DFT results

According to r2SCAN, trigonal Pd₂CoZr in P3m1, #156 has an average volume per atom of 15 Å³/atom. At the HSE06 level, K2Mo6Se3S3 in P-3 shows a calculated direct band gap of 0.41 eV. According to r2SCAN, rhombohedral Pd₈Sc₃Ca in R3m, #160 has a ⟨V_Bader⟩(Ca) of 13.0 Å3, a ⟨V_Bader⟩(Sc) of 12.3 Å3 and a ⟨V_Bader⟩(Pd) of 20.1 Å3. At the r2SCAN level, Rb3Tl3GeO8 in R-3m shows an n-type DOS effective mass of 0.33 m_0, a NC (300 K) of 4.7e+18 cm^-3, an E_CB2 − E_CB1 of 2.22 eV, a hole effective mass mp* of 2.0 m_0, a mh* (DOS) of 2.4 m_0 and a VB effective density of states at 300 K of 9.3e+19 cm^-3. According to r2SCAN, trigonal TiHfP₂ in P3̄m1, #164 (remark: metallic, and in good metals electrons carry most of the heat) has a B/G of 1.56, a longitudinal wave velocity of 6.16 km/s, a speed of sound (transverse waves) of 3.62 km/s, a mean sound speed of 4.01 km/s, a Debye temperature (ΘD) of 467 K and a κL,min of 1.1 W/(m K). At the r2SCAN level, tetragonal Th₃CeS₈ in I4/mmm, #139 shows an electron occupation of the 3p subshell per sulfur atom of 4.5 and an occupied S 3p band center relative to the valence band maximum of -1.85 eV. According to r2SCAN, hexagonal Sn₂Al₃CoLa₃ in P6̄2m, #189 has a DOS at EF with SOC of 0.41 per eV per atom. According to r2SCAN, Ti2Fe2CoIrGa2 in P-4m2 has a normalized volume derivative of the magnetic moment, (V/M)(dM/dV) of 17.1 and an incompressibility K of 201 GPa. According to r2SCAN+rVV10, hexagonal SnMgNaPS in P6₃mc, #186 has a shear modulus G of 14 GPa and a Young modulus of 38 GPa. According to HSE06, substitutional Hf on the Al site in α-Al₂O₃ in R3̄c, #167 (remark: further charges may be stable) has an E_ZPL (hole capture, initial charge 0) of 6.80 eV, a relaxation energy for hole capture in charge state 0 of 1.07 eV, a ⟨ħω⟩ (h⁺ capture, initial q = 0) of 91 meV, a lower bound on the electron–phonon coupling strength (Huang–Rhys S) for hole capture at defect charge 0 of 11.8, a classical barrier for nonradiative hole capture in charge state 0 of 7.71 eV and a peak emission energy Eem for hole capture at charge 0 (if radiative) of 5.74 eV. At the r2SCAN+rVV10 level, glassy Zn–Si–Ga–O (23.2 at.% Zn, 12.6 at.% Si, 6.3 at.% Ga and 57.9 at.% O) (remark: a learned potential made the glass) shows a Cahill-Watson-Pohl minimum thermal conductivity at T = 300 K of 0.97 W/(m K), a Cahill–Pohl κ_min(T → ∞) of 1.1 W/(m K), a longitudinal sound velocity of 5.18 km/s and a transverse sound velocity vt of 2.71 km/s. At the r2SCAN level, Nd3NS3 in Pnma shows a ⟨V_Bader⟩(Nd) of 19.2 Å3, a ⟨V_Bader⟩(N) of 16.3 Å3 and a ⟨V_Bader⟩(S) of 29.7 Å3. According to r2SCAN, trigonal Tl₄Cs₂O₇ in P3̄1m, #162 has a m* of holes parallel to the (001) plane of 2.6 m_0 and a m*h,∥c of 3.3 m_0. According to r2SCAN, CoNi in P4/nmm has a μ0M of 1.40 T and a spin polarization at EF of -67 %. When Co0.5Ni0.5 (alloy, Fm-3m) is measured, the saturation moment per atom is 1.14 μB. At the r2SCAN shifted to the HSE06 gap level, orthorhombic SnMgRb₂ in Cmcm, #63 shows a na(589 nm) of 2.17, a refractive index n along [010] at λ = 589 nm of 3.58 and a refractive index nc at 589 nm of 3.86. According to r2SCAN, orthorhombic Ti₂ZrTe in Cmcm, #63 has a bare Drude plasma energy of 2.05 eV, a minimum principal-axis bare plasma energy ħω_p,min of 1.89 eV, a lowest plasmon excitation energy of 17.95 eV, a solar absorptance of an opaque sample of 44 %, a visible light transmittance of a 10 nm film of 24 % and a width of the hyperbolic region of 0.00 eV. According to r2SCAN, substitutional Zn on the Co site (site 4 of 5) in hexagonal Co₄Rh in P6̄m2, #187 (doped with 4.17% zinc) has a density of states within about 0.4 eV of the Fermi energy of 0.782 states/eV per atom, a spin polarisation of the electronic states near the Fermi level of -54.52 %, a net μ_spin per cell of 45.68 μ_B and a maximum site-projected spin moment of 2.105 μ_B. According to r2SCAN+rVV10, FrAmBr6 in R-3m has a calculated energy gap of 0.1 eV. At the r2SCAN level, orthorhombic AlCu₅Si₂ in Pbam, #55 shows a ⟨V_Bader⟩(Cu) of 12.0 Å3, a ⟨V_Bader⟩(Al) of 6.3 Å3 and a ⟨V_Bader⟩(Si) of 15.5 Å3. According to r2SCAN, tetragonal MoLa₂O₆ in I4₁/acd, #142 has a temperature derivative of thermal pressure in the a direction at 300 K of 3.1 MPa/K, a thermal pressure coefficient along the b axis at 300 K of 3.1 MPa/K and a c-axis thermal pressure coefficient at 300 K of 3.1 MPa/K. According to r2SCAN, tetragonal AlZn₂Mg₅Ca₂ in P4/mbm, #127 has a 3d-projected local density of states at the Fermi level per eV per calcium atom of 0.66, a 3d-projected local density of states at the Fermi level per eV per zinc atom of 0.005 and a 3p-projected local density of states at the Fermi level per eV per aluminum atom of 0.60. At the r2SCAN+rVV10 level, amorphous Si65Al21B14 oxide (remark: a learned potential made the glass; the cells have voids) shows a density of 2.28 g/cm3. At the r2SCAN level, rhombohedral Mg₂Ba₂RbF₉ in R3m, #160 shows an electron occupation of the 4p subshell per rubidium atom of 6.0, an occupied Rb 4p band center relative to the valence band maximum of -6.56 eV, an electron occupation of the 5p subshell per barium atom of 5.9, an occupied Ba 5p band center relative to the valence band maximum of -8.56 eV, an electron occupation of the 2p subshell per fluorine atom of 5.8 and an occupied F 2p band center relative to the valence band maximum of -1.10 eV. At the r2SCAN+rVV10 level, PtIrSe4 in P2/m shows a shear modulus G of 37.6 GPa, a Young modulus of 95.6 GPa, a Poisson's ratio σ of 0.27, a density of 9.68 g/cm3, an incompressibility K of 59.3 GPa and a universal elastic anisotropy index of 1.7.